{"formula": "Ca2SiGeO6", "sg": "Fm-3m", "xc": "HSE06", "remark": "doubtful: it includes the strain energy of another functional's geometry", "formation energy referenced to the Pm3̄m phases of CaSiO₃ and CaGeO₃ [meV/atom]": 0.938}